{"formula": "Ir2Mo3O12", "sg": "R-3c", "xc": "DFT-r2SCAN", "unit-cell volume (hexagonal axes, Z = 6) [Å³]": 1775}